Simulation summary

## MgZn₄Se₄Te (space group Imm2), -1.2% equibiaxial strain in (001)
r²SCAN results
distance from zinc to the furthest atom in its first coordination sphere: 2.599 Å
ε_⊥ (normal to the (001) plane): 1.405 %